r2SCAN meta-GGA gives amorphous Al52Ca35Si13 oxide (remark: a learned potential made the glass) an εs of 9.305.
r2SCAN+U predicts that Ba2Mg2MnF10 (C2/m, #12) has a Mn magnetic moment of 4.18 μ_B.